Formula  Space group  Method  Result
chromium oxide (Cr3O4)  Immm  r2SCAN+U  volume of the unit cell 145.0 Å³; number of formula units Z 2
lithium iodide (LiI)  Fm-3m  PBEsol  volume of the unit cell 205.8 Å³; number of atoms in the cell 8
hafnium palladium silicide (Hf2PdSi2)  Immm  PBEsol  volume of the unit cell 162.3 Å³; number of formula units Z 2
intermetallic CrRhIr2  Ama2  r2SCAN  volume of the unit cell 218.2 Å³; number of formula units Z 4
V3PdCu  I4mm  PBEsol  volume of the unit cell (10 atoms) 129.4 Å³; volume per atom 12.94 Å³
ordered HgSe0.5S0.5  P-4m2  LDA  volume of the unit cell (4 atoms) 105.3 Å³; volume per atom 26.32 Å³
calcium nitride (Ca8N5)  F-43m  r2SCAN  volume of the unit cell 1060 Å³; number of atoms in the cell 52
Ba2CaMgZn2Se6  C2/m  r2SCAN  volume of the unit cell (24 atoms) 637.1 Å³; volume per atom 26.54 Å³
Li2NiSi  F-43m  r2SCAN  volume of the unit cell 182.1 Å³; number of formula units Z 4; volume per atom 11.38 Å³
intermetallic NiIr3Zn4  I4/mmm  r2SCAN  volume of the unit cell (16 atoms) 209.9 Å³
intermetallic Cr5MnIr6  Immm  r2SCAN  volume of the unit cell (24 atoms) 326.4 Å³; volume per atom 13.60 Å³
intermetallic Ti2TaSn  P4/mmm  MS-B86bl  volume of the unit cell 72.17 Å³; number of atoms in the cell 4